1. Al2CuTi3 (P3m1, No. 156): PET-OMat-S (machine-learned potential) energy of formation -0.06 eV/atom
2. ZnCrMg14 (Amm2, No. 38): r2SCAN meta-GGA energy of formation 0.04 eV/atom
3. InScCs2F6 (Fm-3m, No. 225): r2SCAN meta-GGA energy of formation -3.30 eV/atom
4. Sc2SnO5 (Cc): r2SCAN+rVV10 energy of formation -3.12 eV/atom
5. PuLaCs2O6 (Fm-3m, No. 225): r2SCAN+U energy of formation -2.65 eV/atom
6. Ga4ZnRh3Sr2 (P-4m2, No. 115): r2SCAN meta-GGA energy of formation -0.60 eV/atom
7. AgBa5P (P2_1/m, No. 11): r2SCAN meta-GGA energy of formation -0.48 eV/atom
8. SnMnCs2Se4 (Fddd, No. 70): r2SCAN+rVV10 energy of formation -1.07 eV/atom